{"compound": "Ti3ReSe8", "space_group": "P-3m1", "method": "r2SCAN+rVV10", "cell volume per atom [Å3/atom]": 21.7}
{"compound": "Ga2SiPo", "space_group": "I-42d", "system": "start: r²SCAN, carriers: holes", "method": "G₀W₀@r2SCAN", "G0W0 hole effective mass along the lightest direction [m₀]": 0.25, "G0W0 hole effective mass along the heaviest direction [m₀]": 0.29, "assured m*_DOS,h (G₀W₀) [m₀]": 0.25, "G0W0 Fermi surface complexity factor for holes": 0.9, "assured p-type complexity factor calculated with G0W0": 0.9}
{"compound": "Fm-3m Pd(111) on R-3 ZnTiO3(10-14)", "method": "r2SCAN+rVV10", "remark": "this method failed a lab check: work of separation", "work of separation W_sep [J m-2]": 1.36}
{"compound": "CsK2CeI6", "space_group": "R3", "method": "r2SCAN+U", "me* (DOS) [m₀]": 25, "NC (300 K) [per cm³]": 3.2e+21, "energy distance to the next-lowest conduction band with the same spin orientation [eV]": 0.00, "separation between the spin-up and spin-down conduction band minima [eV]": 0.90, "mh* (DOS) [m₀]": 18, "Nv at 300 K [per cm³]": 1.8e+21}
{"compound": "PtGe2Te2Se2", "space_group": "C2/m", "method": "r2SCAN + spin-orbit coupling", "remark": "The undoped crystal's own electrons and holes change the coefficient by 10 μV/K or more up to 10¹⁸ per cm³ at 300 K, up to 10¹⁹ at 600 K and up to 10²⁰ at 900 K, and the second set's often at heavier doping and lower temperature too. Those values, of which some even have their sign reversed, hang on the gap, and on giving electrons and holes the same relaxation time. r2SCAN usually makes a gap too narrow. HSE06 gives these bands a gap of 0.40 eV", "undoped conductivity-to-relaxation-time ratio in the third most conductive principal direction at 300 K [×10¹⁸ per Ω m s]": 0.057, "undoped conductivity-to-relaxation-time ratio in the third most conductive principal direction at 600 K [×10¹⁸ per Ω m s]": 0.74, "undoped conductivity-to-relaxation-time ratio in the third most conductive principal direction at 900 K [×10¹⁸ per Ω m s]": 2.9}
{"compound": "Pd5Pt4Ga4", "space_group": "I4/m", "method": "r2SCAN meta-GGA", "cell volume per atom [Å3/atom]": 14.8}
{"compound": "tungstic oxide", "space_group": "R-3c", "system": "(11-20)-oriented surface, top layer half a layer of W, then O, from the bulk band edges", "method": "HSE06 hybrid DFT", "surface ionization potential (IP) [eV]": 9.25}
{"compound": "K2SrCl4", "space_group": "Pbam", "method": "r2SCAN+rVV10", "magnitude of the Sr quadrupole coupling constant [MHz]": 28.1, "Sr NQR frequency ν_NQR (highest line) [MHz]": 4.52}